{"compound": "Sn2Ge3C", "space_group": "Cm", "method": "DFT-r2SCAN", "bulk modulus [GPa]": 71}
{"compound": "Al2Cu4Ir", "space_group": "R-3m", "method": "SevenNet-0 (machine-learned potential)", "bulk modulus [GPa]": 101}